First-principles data

CaF6Ti (space group #12) by r2SCAN → mean atoms-in-molecules (AIM) charge on Ca 1.73 e, mean atoms-in-molecules (AIM) charge on Ti 2.58 e, mean atoms-in-molecules (AIM) charge on F -0.72 e
Au5Sb4 (space group #87) by r2SCAN+rVV10 → mean atoms-in-molecules (AIM) charge on Au -0.46 e, mean atoms-in-molecules (AIM) charge on Sb 0.58 e
FFeO (space group #88) by r2SCAN+U → mean atoms-in-molecules (AIM) charge on Fe 1.98 e, mean atoms-in-molecules (AIM) charge on O -1.19 e, mean atoms-in-molecules (AIM) charge on F -0.79 e
C3K2LiN3S3 (space group #33) by r2SCAN → mean atoms-in-molecules (AIM) charge on K 0.86 e, mean atoms-in-molecules (AIM) charge on Li 0.90 e, mean atoms-in-molecules (AIM) charge on C 0.53 e, mean atoms-in-molecules (AIM) charge on N -1.50 e, mean atoms-in-molecules (AIM) charge on S 0.09 e